## theta-tantalum mononitride [P-6m2, hexagonal], dilute Zr on the Ta site (Zr_Ta)
r2SCAN results
remark: with a chemical potential of -1.59 eV for the replaced atom
solution enthalpy referenced to the pure solute element: -1.73 eV

## Bi2PdO4 [P4/ncc]
HSE06 results
computed direct band gap: 2.11 eV
computed band gap including spin-orbit coupling: 1.43 eV
computed minimum direct band gap with spin-orbit coupling: 2.06 eV